DFT results

Formula	Space group	System	Theory	Remark	Result
Y3IrAl3SnGe	P-6	+1.5% uniaxial strain along [11-20]	r²SCAN	-	electronic density of states near the Fermi level (within about 0.2 eV) 0.254 states/eV per atom; strain energy E$_{s}$ 1.710 meV/atom; uniaxial stress (tension positive) 1.784 GPa
Am$_{3}$Cr$_{4}$CeO$_{12}$	Pm	-	r2SCAN+U	-	first-neighbor distance r(Cr–O) 1.97 Å; first-neighbor distance r(Am–O) 2.35 Å; first-neighbor distance r(Ce–O) 2.37 Å
MgK$_{2}$BrClI$_{2}$	Immm	-	r2SCAN+D4	-	lowest zone-center optical phonon frequency (negative if imaginary) 40.91 1/cm; mean electronic dielectric constant ε$_{∞}$ 3.013; long-wavelength refractive index n$_{∞}$ averaged over polarisation directions 1.736
ordered Mg$_{0.5}$Hg$_{0.5}$Si$_{0.5}$Ge$_{0.5}$P$_{2}$	I$\bar{4}$	-	r²SCAN	-	E$_{form}$ -0.3 eV per atom
Mo$_{3}$MgO$_{6}$	Cm	-	r²SCAN	-	computed band-gap energy 0.3 eV
rhombohedral Ga$_{2}$O$_{3}$(10$\bar{1}$1) on a monoclinic CaGa$_{4}$O$_{7}$(20$\bar{1}$) substrate	-	-	r2SCAN+rVV10	-	interface separation energy 1.79 J/m^2; shortest interfacial contact distance 1.80 Å; dipole-induced potential shift at the interface 0.63 eV
CrScSbO$_{6}$	Cc	-	r2SCAN+U	-	ρ 5.21 g/cm^3; ΔE vs. competing phases 71 meV/atom
Li$_{3}$IBr$_{2}$	Imm2	-	r2SCAN+rVV10	-	average Bader volume of Li 3.9 Å^3; average Bader volume of I 56.3 Å^3; average Bader volume of Br 46.3 Å^3
NiLuRbO$_{3}$	Cmcm	-	r2SCAN+U	-	average Bader volume of Rb 25.9 Å^3; average Bader volume of Lu 11.9 Å^3; average Bader volume of Ni 11.2 Å^3; average Bader volume of O 16.5 Å^3
In$_{2}$Se$_{3}$ (diindium triselenide)	Imm2	-	r2SCAN+SOC	The undoped crystal's own electrons and holes change the coefficient by 10 μV/K or more up to 10¹⁸ per cm³ at 600 K and up to 10¹⁹ at 900 K, and the second set's often at heavier doping and lower temperature too. Those values, of which some even have their sign reversed, hang on the gap, and on giving electrons and holes the same relaxation time. r2SCAN usually makes a gap too narrow. HSE06 gives these bands a gap of 1.14 eV	intrinsic σ/τ at 600 K 0.0081 ×10¹⁸ per Ω m s; intrinsic σ/τ at 900 K 0.12 ×10¹⁸ per Ω m s
LuNiO3	P21/c	(001) surface, ending in half a plane of O over LuO, from the bulk band edges	HSE06	-	E$_{vac}$ − E$_{CBM}$ 5.5 eV
orthorhombic LaGaO3	Pnma	at 300 K	r²SCAN	-	median mean free path of heat-carrying phonons 27 nm; median velocity of the phonons responsible for heat conduction 2.9 km s⁻¹; median relaxation time of heat-carrying phonons 9.1 ps